{"formula": "La3NpO6Cl3", "sg": "P6_3/m", "xc": "r2SCAN", "hole effective mass in the ab plane [m0]": 14, "effective mass of holes in the c direction [m0]": 5.3}
{"formula": "CsLiTeBr6", "sg": "P312", "xc": "r²SCAN+rVV10", "hole effective mass in the ab plane [m0]": 11, "effective mass of holes in the c direction [m0]": 25}